Calculated properties

Task: estimate the r2SCAN+U result for triclinic Fe5O16P4 (P-1).
Answer: volume of the unit cell 287.2 Å³ and number of atoms in the cell 25

Q: What does PET-MAD-S 1.6 (machine-learned potential) give for orthorhombic AlMg6Sn (Amm2)?
A: The cell volume V is 347.0 Å³, the number of formula units Z is 2 and the volume per atom is 21.69 Å³.

Q: What does MACE-MPA-0 (machine-learned potential) give for monoclinic CaNi3Si6Sr2 (C2/m)?
A: The unit cell volume (Z = 2) is 445.2 Å³.

Task: estimate the DFT (PBEsol) result for triclinic Cd2Se4SnZn (P1).
Answer: volume of the unit cell 422.9 Å³ and number of atoms in the cell 16

Task: estimate the DFT (r2SCAN) result for Nb3V2Ge (C2/m).
Answer: volume of the conventional unit cell 1906 Å³ and number of atoms in the cell 120

Q: What does r2SCAN+rVV10 give for orthorhombic Cs4CuGaTe4 (Pban)?
A: The unit-cell volume (20 atoms) is 830.2 Å³.

Q: What does DFT (PBE) give for tetragonal CoLuMnSi2 (I-4m2)?
A: The cell volume is 147.5 Å³ and the number of atoms in the cell is 10.

Q: What does DFT (PBEsol) give for Co4Ga3Pb (R-3m)?
A: The unit cell volume (hexagonal axes) is 314.4 Å³ and the number of atoms in the cell is 24.

Q: What does DFT (r2SCAN) give for tetragonal Ba4InMg (P4/mmm)?
A: The unit cell volume is 293.6 Å³ and the number of atoms in the cell is 6.

Task: estimate the PBE+U result for orthorhombic CrIn2O3 (Pnma).
Answer: unit-cell volume (Z = 4) 338.4 Å³

Task: estimate the DFT (r2SCAN) result for Mg2SnCdTe4 (C2/m).
Answer: volume of the unit cell 453.5 Å³, number of formula units Z 2 and volume per atom 28.34 Å³

Task: estimate the DFT (PBE) result for monoclinic As4Si2Sr3 (C2/c).
Answer: unit cell volume (Z = 4) 990.0 Å³ and volume per atom 27.50 Å³